Q: What does r2SCAN meta-GGA give for Sc6RhTe2 (P-62m, hexagonal)?
A: The Te 5p electron count per atom (filled states) is 4.6 and the centroid of the occupied Te 5p PDOS (EF = 0) is -4.62 eV.

Task: estimate the PET-MAD-S 1.6 (machine-learned potential) result for Hf2InN (P63/mmc) (+2% biaxial strain in the (11-20) plane).
Answer: atomic volume 17.4 Å³/atom

Q: What does r2SCAN meta-GGA give for Nb3WMn8 (P3m1)?
A: The Nb 4d electron count per atom (filled states) is 4.4, the centroid of the occupied Nb 4d PDOS (EF = 0) is -2.08 eV, the W 5d electron count per atom (filled states) is 5.1, the centroid of the occupied W 5d PDOS (EF = 0) is -2.14 eV, the Mn 3d electron count per atom (filled states) is 5.7 and the centroid of the occupied Mn 3d PDOS (EF = 0) is -2.89 eV.

Task: estimate the r2SCAN+rVV10 result for RbUO3I (P2_1/m, monoclinic).
Answer: average QTAIM atomic volume of Rb 27.0 Å3, average QTAIM atomic volume of U 15.4 Å3, average QTAIM atomic volume of O 16.1 Å3 and average QTAIM atomic volume of I 47.9 Å3

Q: What does GW (G₀W₀@HSE06) give for SrLaVO4 (I4mm, tetragonal)?
A: The theoretical direct gap Eg^dir is 2.43 eV, the theoretical band gap including spin-orbit coupling is 2.40 eV, the quasiparticle renormalization factor Z at the VBM is 0.76 and the QP renormalization factor Z_CBM is 0.78.

Task: estimate the EAM (force field) result for Co3PtCu4 (P2/m).
Answer: G_Hill 55.61 GPa, Hill-averaged Young's modulus 148.1 GPa, polycrystalline Poisson's ratio ν (Hill average) 0.332, polycrystalline longitudinal sound velocity 4.458 km s⁻¹, aggregate shear-wave velocity VS 2.236 km s⁻¹ and θD from elastic constants 329.1 K

Q: What does r2SCAN meta-GGA give for TiPt2Cu (I4/mmm)?
A: The shear modulus is 94.7 GPa, the modulus of elasticity is 249 GPa, the Poisson coefficient is 0.32, the ρ is 14.6 g/cm^3, the K is 227 GPa and the universal anisotropy factor AU is 0.86.

Q: What does r2SCAN meta-GGA give for V3W (Fm-3m, cubic)?
A: The Re εr at 633 nm wavelength is 1.6 and the imaginary part of the dielectric constant at a wavelength of 633 nm is 24.

Q: What does r2SCAN+U give for SrCu2GaF8 (P-1, triclinic)?
A: The Sr 4d projected DOS at the Fermi level (states/eV per Sr atom) is 0.019, the Cu 3d projected DOS at the Fermi level (states/eV per Cu atom) is 2.32, the Ga 4s projected DOS at the Fermi level (states/eV per Ga atom) is 0.017, the Ga 4p projected DOS at the Fermi level (states/eV per Ga atom) is 0.015 and the F 2p projected DOS at the Fermi level (states/eV per F atom) is 0.096.

Task: estimate the r2SCAN meta-GGA result for LaAg4In8 (I4/mmm, tetragonal).
Answer: minimum silver–indium bond distance d_min 2.92 Å and minimum lanthanum–indium bond distance d_min 3.45 Å

Q: What does r2SCAN meta-GGA give for La3Cu4Al4 (I-42m)?
A: The near-Fermi-level density of states (DOS, window half-width ≈ 0.4 eV) is 0.532 states/eV per atom.

Q: What does r2SCAN meta-GGA give for MoPd6Ga (P4/mmm, tetragonal)?
A: The elastic stiffness C11 is 275 GPa, the elastic stiffness C12 is 155 GPa, the elastic stiffness C13 is 155 GPa, the elastic stiffness C33 is 265 GPa, the elastic stiffness C44 is 95.3 GPa and the elastic stiffness C66 is 98.7 GPa.

Q: What does SevenNet-0 (machine-learned potential) give for PbSbSe2I (C2/m, monoclinic) (remark: without LO-TO splitting)?
A: The maximum zone-center phonon frequency (no LO-TO splitting) is 189 1/cm.

Q: What does r2SCAN+rVV10 and r2SCAN give for Sr2CaTe3 (P-3m1, trigonal)?
A: The electron Fröhlich coupling constant is 1.30, the electron-polaron binding energy Eb is 30 meV, the electron polaron effective mass is 0.46 m₀, the valence-band Fröhlich constant is 1.46, the binding energy E_pol of a hole polaron is 34 meV and the hole polaron effective mass is 0.70 m₀.

Q: What does HSEsol give for silicon ditelluride (I4/mcm, tetragonal)?
A: The theoretical E_gap is 0.90 eV.

Q: What does revPBE0 give for Rb2K2AuBr2Cl (P2/m, monoclinic) (+1.2% isotropic strain within the (001) plane)?
A: The theoretical E_gap is 4.59 eV.

Q: What does DD-RSH-CAM give for a vanadium-for-antimony substitution in Na2Sb4O7 (C2/c, monoclinic) (8f site, fractional coordinates 0.21, 0.43, 0.28)?
A: The E_CBM - E(+/2+) is 3.88 eV, the E(0/+) - E_VBM is 2.07 eV, the E_CBM - E(0/+) is 3.13 eV, the E(-/0) - E_VBM is 3.77 eV and the E_CBM - E(-/0) is 1.43 eV.

Q: What does the RPA on formation and cohesion (on r2SCAN's orbitals) give for NbGaGe (Fdd2, orthorhombic)?
A: The RPA-calculated E_form is -0.37 eV per atom and the cohesive energy in the random-phase approximation is 4.88 eV per atom.

Task: estimate the r2SCAN meta-GGA result for Nb2TaMo (Fm-3m, cubic).
Answer: bulk resistivity at room temperature 11.3 micro-ohm cm

Q: What does r2SCAN+U give for MnInWO6 (P4_2nm, tetragonal)?
A: The heat of formation is -2.04 eV per atom.

Task: estimate the r2SCAN meta-GGA result for Ag2V3TeS6 (Amm2, orthorhombic).
Answer: (ρλ)_max (worst transport axis) 138 ×10⁻¹⁶ Ω m²

Task: estimate the r2SCAN+rVV10 shifted to the HSE06 gap result for CdBe4Te5 (I-4m2).
Answer: theoretical absorption edge offset above Eg 0.76 eV, direct absorption onset at α = 10 μm⁻¹ 3.44 eV, α_direct at λ = 589 nm 0.00 per μm and ideal solar cell efficiency η (thickness L = 0.5 μm, direct absorption) 2.6 %

Task: estimate the r2SCAN with HSE06 band edges result for a fluorine-for-oxygen substitution in Zn4V2O9 (P2_1, monoclinic) (Wyck. 2a, frac. coords. 0.01 0.18 0.08).
Answer: N_unpaired (q = +1) 0.00 and N_unpaired (q = 0) 1

Task: estimate the r2SCAN+SOC result for a neutral lanthanum self-interstitial in SrLa2Bi9 (P4/mmm, tetragonal) (relative to the pure elements, supercell of 24 atoms) (remark: doubtful: it includes the strain energy of another functional's geometry).
Answer: formation enthalpy 0.04 eV